Calculated properties

CaNb3S6 (calcium niobium sulfide) (P6322, No. 182) by r2SCAN meta-GGA => interband ε2 at 0.5 eV 0.18, interband ε2 at 0.75 eV 0.00, interband ε2 at 1 eV 0.00, interband ε2 at 1.25 eV 0.00, interband ε2 at 1.5 eV 0.15, interband ε2 at 2 eV 1.6
Ba2In7Si (barium indium silicide) (P-4m2, No. 115) by r2SCAN meta-GGA => interband ε2 at 3 eV 14, interband ε2 at 5 eV 4.3
WFeB2 (tungsten iron boride) (Amm2, No. 38) by r2SCAN meta-GGA => interband ε2 at 0.5 eV 25, interband ε2 at 0.75 eV 26, interband ε2 at 1 eV 38, interband ε2 at 1.25 eV 38, interband ε2 at 1.5 eV 31, interband ε2 at 2 eV 24
W2Zn9Ga3 (P-3m1) by r2SCAN meta-GGA => interband ε2 at 0.5 eV 33, interband ε2 at 0.75 eV 13, interband ε2 at 1 eV 7.9, interband ε2 at 1.25 eV 6.5, interband ε2 at 1.5 eV 11, interband ε2 at 2 eV 11
Ru2AlGe (ruthenium aluminum germanide) (P4/mmm, No. 123) by r2SCAN meta-GGA => interband ε2 at 0.5 eV 23, interband ε2 at 0.75 eV 6.3, interband ε2 at 1 eV 3.1, interband ε2 at 1.25 eV 2.1, interband ε2 at 1.5 eV 2.2, interband ε2 at 2 eV 6.1
hcp Fe (P63/mmc, No. 194) by r2SCAN meta-GGA => interband ε2 at 0.5 eV 21, interband ε2 at 0.75 eV 19, interband ε2 at 1 eV 13, interband ε2 at 1.25 eV 13, interband ε2 at 1.5 eV 16, interband ε2 at 2 eV 22
Mg3Al intermetallic (Imm2, No. 44) by r2SCAN meta-GGA => interband ε2 at 0.5 eV 119, interband ε2 at 0.75 eV 134, interband ε2 at 1 eV 75, interband ε2 at 1.25 eV 39, interband ε2 at 1.5 eV 26, interband ε2 at 2 eV 13
LaMgPdZn2 intermetallic (Imm2, No. 44) by r2SCAN meta-GGA => interband ε2 at 0.5 eV 84, interband ε2 at 0.75 eV 49, interband ε2 at 1 eV 42, interband ε2 at 1.25 eV 31, interband ε2 at 1.5 eV 19, interband ε2 at 2 eV 15